| Compound | Space group | Theory | Cell volume (hexagonal axes) [Å³] | Number of atoms in the cell | Volume per atom [Å³] |
|---|---|---|---|---|---|
| rhombohedral Nb2PtAl3 | R-3m | PBEsol | 278.3 | 18 | 15.46 |